Calculated properties

formula & symmetry & method & result \\
\hline
orthorhombic CdHgTe2 & Pmc21 & PET-OMAD-S (machine-learned potential) & unit cell volume 275.3 Å³; number of atoms in the cell 8; volume per atom 34.42 Å³ \\
orthorhombic La3Se2S & Immm & GGA-PBE & conventional cell volume (12 atoms) 328.8 Å³ \\
orthorhombic PbCdSeTe & Pmm2 & PBE+D3(BJ) & unit cell volume (Z = 1) 147.8 Å³; volume per atom 36.96 Å³ \\
Ti5Al & Cmmm & r2SCAN+SOC & volume of the conventional unit cell 202.1 Å³; number of formula units Z 2 \\